DFT results

formula; space group; case; functional; remark; surface energy per unit area [J/m^2]
Ca3Zn3Ga2; Cmcm, #63; (001) facet; r2SCAN; -; 0.8
AgHg3; P-6m2, #187; (10-10) facet; LDA; -; 0.5
Y5Ag; P4/mmm, #123; (110) facet, 5.0 Å thick; HSEsol; doubtful: it includes the strain energy of another functional's geometry; 0.9
C15b Laves phase MgCu4Sn; -; (331) facet; r2SCAN; -; 1.5
Zr3Pd4; R-3; (10-11) surface, ending in half a plane of Pd over Pd and Zr; r2SCAN; -; 1.8
Fe4Ni5Al10; I4/m; (120) surface; r2SCAN; -; 1.9
BaSrMgAs2; Cmc21, #36; (150) facet; r2SCAN+rVV10; -; 0.8
Ta12WO33; C2; (40-3) surface; r2SCAN+rVV10; may be polar; 1.5
BaMnGe; P4/nmm, #129; (001) facet, top layer Ba, then Ge; r2SCAN; -; 0.2
Ti2TaC3; Pnma, #62; (010) facet; r2SCAN; -; 1.7
KH2PO4; Fdd2; (010) surface, ending in H over O and O; r2SCAN; -; 0.3
BeZnS2; Pmc21; (010) surface, 6.3 Å film; HSEsol; doubtful: it includes the strain energy of another functional's geometry; 0.6